First-principles data

formula; space group; system; method; remark; result
TaNi5Zn4; P4/mmm, No. 123; -; r2SCAN; -; "reflectance (450 nm) 47 %; reflectance (550 nm) 58 %; reflectance (633 nm) 63 %; reflectance (650 nm) 63 %"
melt-quenched amorphous Ge15Te55Se6S24 (at.%); -; -; r2SCAN with HSE06's shift; a learned potential made the glass; refractive index at 1550 nm 3.563
K3LiSiO4; P21/c, No. 14; -; HSE06; -; theoretical band gap 5.5 eV
Y3Al2; P4/mbm, No. 127; -; r2SCAN; -; "interband ε2 (0.5 eV) 70; interband ε2 (0.75 eV) 47; interband ε2 (1 eV) 39; interband ε2 (1.25 eV) 32; interband ε2 (1.5 eV) 18; interband ε2 (2 eV) 8.7"
La2NiPt4Ga3; P-4m2, No. 115; -; r2SCAN; -; "width of hyperbolic range 0.00 eV; mean interband ε2 from 800 to 2500 nm 46"
β-Si3N4; -; Au_i diffusion, singly negative; RPA+ on HSE06's orbitals; this method missed its lab check; migration barrier (along [0 0 1]) 0.12 eV
BaZnBe2(BO3)2F2; P-3, No. 147; -; r2SCAN; -; "bulk over shear modulus 1.65; longitudinal sound speed 6.66 km/s; transverse sound speed 3.85 km/s; mean sound speed 4.27 km/s; Debye temperature 590 K; minimum lattice thermal conductivity 1.7 W/(m K)"
Co5Si; Cmmm, No. 65; -; r2SCAN; -; bulk modulus 210 GPa